DFT results

| crystal | symmetry | system | method | remark | theoretical band gap [eV] | experiment |
|---|---|---|---|---|---|---|
| ZrO2 | C2/m, monoclinic | - | DFT (r2SCAN) | - | 4.59 | ZrO2 (phase not stated): band gap = 5.8 eV (indirect) |
| LaBi3Mn4O12 | Pm | - | hybrid DFT (HSE06) | - | 1.60 | - |
| Ni4YSi | Cmmm, orthorhombic | - | DFT (r2SCAN) | - | 0.00 | - |
| TmNa2SbSe4 | P2/m, monoclinic | - | hybrid DFT (HSE06) | 4f levels left out | 1.75 | - |
| Ca3Sn | P63/m | - | HSEsol | - | 0.00 | - |
| CaBiAlTiO6 | R3 | - | DFT (r2SCAN) | - | 3.38 | - |
| DyLiGe | P-62m, hexagonal | - | hybrid DFT (HSE06) | 4f levels left out | 0.00 | - |
| RuB | P63/mmc, hexagonal | (10-10) face, 7.4-Å-thick slab | hybrid DFT (HSE06) | - | 0.00 | - |
| Tc2ZnO8 | P-3m1, trigonal | - | hybrid DFT (HSE06) | - | 4.63 | - |
| Gd2CN2O2 | P-3m1, trigonal | +0.75% (0001) biaxial strain | DD-RSH-CAM | - | 5.78 | - |
| Mg2MnCl6 | C2/m | no spin | DFT (PBEsol) | - | 0.00 | - |
| PtIrSi | F-43m, cubic | - | DFT (r2SCAN) | - | 0.00 | - |
| PtMg8Ge2 | C2/m, monoclinic | - | DFT (r2SCAN) | - | 0.00 | - |
| VHgTeO6 | C2/c, monoclinic | - | hybrid DFT (HSE06) | - | 2.90 | - |
| Ti2ZrCa3O9 | P-3m1, trigonal | - | evGW0@r2SCAN | - | 4.46 | - |
| AlAgTeS | Cc, monoclinic | - | r2SCANh | - | 2.54 | - |
| AgBaAsTe3 | P21/m, monoclinic | - | hybrid DFT (HSE06) | - | 0.62 | - |
| InB3Al4N8 | R3m | - | DFT (PBEsol) | - | 0.78 | - |
| Zr2UNa2Se6 | C2/m, monoclinic | - | hybrid DFT (HSE06) | - | 0.00 | - |
| CoNbGe | Pnma, orthorhombic | - | LAK | - | 0.00 | - |
| BiLa4Mg4As3O2 | Amm2, orthorhombic | - | DFT (PBEsol) | - | 0.00 | - |
| Sc5VN6 | C2/m | - | hybrid DFT (HSE06) | - | 0.13 | - |
| Pu2Ac2O7 | Fd-3m, cubic | - | hybrid DFT (HSE06) | - | 3.11 | - |
| GaAl2InBAs5 | Cm, monoclinic | - | revPBE0 | - | 2.12 | - |